Simulation summary

| crystal | symmetry | method | optical absorption edge at 1 μm⁻¹ (direct transitions only) [eV] | calculated blueshift of the absorption onset from the bandgap [eV] | optical absorption edge at 10 μm⁻¹ (direct transitions only) [eV] | coefficient of direct absorption for 589 nm light [per μm] | ideal solar cell efficiency for a 0.5 μm thick absorber with direct absorption only [%] |
|---|---|---|---|---|---|---|---|
| NaUBrCl4 | C2/m, monoclinic | r2SCAN+U shifted to the HSE06 gap | 3.42 | 0.29 | 4.67 | 0.00 | 0.9 |
| InAlSnF6 | Cm, monoclinic | r2SCAN+rVV10 shifted to the HSE06 gap | 4.43 | 0.01 | 4.68 | 0.00 | 0.0 |